Calculated properties

r2SCAN+rVV10 gives MgNb<sub>2</sub>Ru<sub>3</sub> in P4/mmm a unit cell volume of 93.05 Å³ and a number of atoms in the cell of 6.